DFT results

According to r2SCAN+rVV10, Rb$_{2}$Te$_{3}$ (space group Immm, #71) has a magnetic moment of 0.00 μB/formula unit.

According to r2SCAN, Co$_{5}$ZnAl$_{4}$ (space group P4/mmm, #123) has a magnetic moment of 0.00 μB/formula unit.

At the r2SCAN level, Bi2ZrO6 (space group P312) shows a magnetic moment of 0.00 μB/formula unit.

At the PBEsol level, CoPtNi$_{6}$ (space group P-6m2, #187) shows a magnetic moment of 5.96 μB/formula unit.

According to r2SCAN, LiTiNbO5 (space group Pnma) has a magnetic moment of 0.00 μB/formula unit.

According to r2SCAN+rVV10, Nd$_{2}$Pd$_{3}$Sb$_{4}$ (space group P-4m2, #115) (remark: 4f moments left out) has a magnetic moment of 0.00 μB/formula unit.

At the r2SCAN level, Co$_{7}$CuN$_{2}$ (space group P4/mmm, #123) (remark: another spin order may be lower) shows a magnetic moment of 11.61 μB/formula unit.

At the r2SCAN level, ScPd$_{6}$Ga (space group Cmmm, #65) shows a magnetic moment of 0.00 μB/formula unit.